First-principles data

[r2SCAN] Rh4Zn3Ge in I4/mmm: orbital-resolved DOS at E_F for Rh 4d (eV⁻¹ per Rh atom) = 0.42, orbital-resolved DOS at E_F for Zn 3d (eV⁻¹ per Zn atom) = 0.013, orbital-resolved DOS at E_F for Ge 4s (eV⁻¹ per Ge atom) = 0.030, orbital-resolved DOS at E_F for Ge 4p (eV⁻¹ per Ge atom) = 0.14
[r2SCAN] AlCrPt2 in P4/mmm: total DOS at the Fermi energy calculated with SOC = 0.22 per eV per atom, cohesive energy E_c including the spin-orbit interaction = 5.06 eV per atom
[r2SCAN] YbThGe2O7 in C2: ω_p = 0.67 eV, rms Fermi velocity ⟨v_F²⟩^(1/2) = 1.01 ×10⁵ m/s, bulk resistivity × electron mean free path = 237 ×10⁻¹⁶ Ω m², lowest free-carrier plasma energy = 0.64 eV, maximum Drude plasma frequency = 0.71 eV, product of resistivity and electron mean free path along the most favourable axis = 197 ×10⁻¹⁶ Ω m²
[r²SCAN+U and HSE06] Cd2Mn3O8 in C2/m: ε(0) = 13.2
[r²SCAN with HSE06 band edges] aluminum vanadate in P-1, Si_Al, most favourable growth environment for this defect, position 2i, (x, y, z) = (0.46, 0.38, 0.71) (remark: further charges may be stable): energy of formation for net charge +1 with the electron chemical potential at the VBM = -1.92 eV, energy of formation for net charge 0 with the electron chemical potential at the VBM = 1.66 eV
[PBEsol] AgPtSrGe2 in I-4m2: minimum optical phonon frequency ω_min at the Γ point (imaginary modes negative) = 29.76 cm^-1
[PBEsol] V2TiBaO8 in P-3m1, (10-10)-oriented surface, 9.5 Å thick layer: surface ionisation energy = 7.31 eV
[PBEsol] Rh4Ta3Hf in Cm, biaxially strained by +1.6% in the (001) plane, cell otherwise fixed: average nearest-neighbor distance ⟨d_NN⟩ = 2.627 Å, shortest Rh nearest-neighbour distance = 2.608 Å, longest Rh–neighbour distance in the first coordination sphere = 3.273 Å
[r²SCAN+rVV10] InSrRbTe3 in Cmcm: centre of gravity of the occupied Te 5s states with respect to the top of the valence band = -10.11 eV, 5p-projected electron count per Te site in the occupied bands = 4.8, centre of gravity of the occupied Te 5p states with respect to the top of the valence band = -1.48 eV
[r²SCAN+rVV10] SnTl4Se4 in P21/c: hole effective mass m_h* at 7° to the [101] axis = 1.1 m_0, m_h* along b = 1.2 m_0, effective mass of holes at 25° to the a-axis = 1.4 m_0
[r2SCAN] Cu2La2O2TeSe in P4mm: in-plane electron effective mass m*_ab = 0.41 m_0, electron mass parallel to the c-axis = 2.8 m_0
[r2SCAN] NaLi2BO3 in Pmmn: magnetic moment per atom = 0.00 μB per atom
[r²SCAN+U] MnP2O8 in C2/c, at 300 K: κ_L = 8.9 W/(m K), lattice thermal conductivity κ_pure of isotopically pure material = 8.9 W/(m K), lattice thermal conductivity at a crystallite size of 100 nm = 6.2 W/(m K), lattice thermal diffusivity = 4.3 mm²/s, constant-volume volumetric heat capacity ρc_v = 2.09 MJ/(m³ K), heat-capacity-weighted anharmonic phonon linewidth as a percentage of frequency = 1.2
[r2SCAN] OsPbCa2O6 in R3: saturation magnetization = 0.16 T, DOS spin polarization at E_F = 100 %
[PBEsol] ScGd3O in Pm-3m (remark: not the ground state): cell length a = 4.827 Å, volumetric mass density = 7.866 g cm⁻³, average nearest-neighbor distance ⟨d_NN⟩ = 2.613 Å, shortest O nearest-neighbour distance = 2.413 Å, longest O–neighbour distance in the first coordination sphere = 2.413 Å
[r²SCAN+U] IrNiO4 in I41md: compression modulus = 201 GPa
[r2SCAN] NbPd12In3 in P4/mmm: mean atomic volume = 15.8 Å^3/atom
[r2SCAN] Y11Gd5O24 in P1: shear modulus = 63.5 GPa, Young's modulus of elasticity = 166 GPa, Poisson coefficient = 0.31, volumetric mass density = 5.87 g cm⁻³, B = 146 GPa, A^U = 0.11
[r2SCAN] Sc2Si3 in Cmcm, (1 5 1)-oriented surface: surface energy σ = 0.98 J m⁻²
[r2SCAN] HgCuAgSiS4 in I-4: formation energy per atom = -0.46 eV per atom
[r2SCAN] Pd5Fe in Cmmm, (1 0 0)-oriented surface: surface energy σ = 1.80 J m⁻²
[r2SCAN] Cs3As5O9 in P31m, (11-20) surface, ending in 2 Cs over 2 O, from the bulk band edges: surface ionisation energy = 4.28 eV
[PET-OMat-S (machine-learned potential)] HfRb2Br4I2 in C2/m: mean atomic volume = 41.2 Å^3/atom
[HSE06+SOC] In4SiS4 in Cc, p-type conduction: 300 K Seebeck coefficient when doped to 1e+18 carriers per cubic centimeter = 536 μV/K, 300 K Seebeck coefficient when doped to 1e+19 carriers per cubic centimeter = 340 μV/K, 300 K Seebeck coefficient when doped to 1e+20 carriers per cubic centimeter = 156 μV/K, 300 K Seebeck coefficient when doped to 1e+21 carriers per cubic centimeter = 34 μV/K
[r2SCAN] Ca2Na3SbO6 in Fddd: 5s-projected electron count per Sb site in the occupied bands = 0.7, centre of gravity of the occupied Sb 5s states with respect to the top of the valence band = -6.83 eV, 5p-projected electron count per Sb site in the occupied bands = 1.1, centre of gravity of the occupied Sb 5p states with respect to the top of the valence band = -3.53 eV, 2p-projected electron count per O site in the occupied bands = 5.3, centre of gravity of the occupied O 2p states with respect to the top of the valence band = -1.30 eV
[vdW-DF-cx] InCu3Au2 in P-6m2, lattice fixed to that of Au2Ag3In (remark: doubtful: a control may not isolate what it is meant to, or may not be quite as described): electronic density of states near the Fermi level (within about 0.2 eV) = 0.322 states/eV per atom
[PBEsol] Al2PdIr2FeTi2 in P-4m2 (remark: without LO-TO splitting): highest optical phonon frequency at Γ = 357 cm^-1
[HSE06] NaY2OsO6 in P21/c: calculated direct band gap = 2.82 eV
[r2SCAN] HfPdZn2 in F-43m: unscreened Drude plasma energy = 4.25 eV, lowest plasmon energy ħω_pl = 13.94 eV, interband transition threshold = 0.49 eV, negative of the ratio of the real to the imaginary part of the permittivity at 633 nm = 0.48, total solar absorptance of an opaque surface = 45 %, luminous transmittance of a 10 nm thick film = 39 %
[r2SCAN] BiIrCa4 in C2/c: site-projected magnetic moment of Ir = 0.03 μB
[r²SCAN+U] UTl2I4F2 in C2/m: formation energy per atom = -1.71 eV per atom
[r2SCAN] Ru2Ca2Si2B in C2/m: imaginary part of the interband dielectric function at 3 eV = 11, imaginary part of the interband dielectric function at 5 eV = 6.7